Computed values

Q: What does r2SCAN give for calcium difluoride (P42/mnm)?
A: The average electron effective mass is 0.61 mₑ.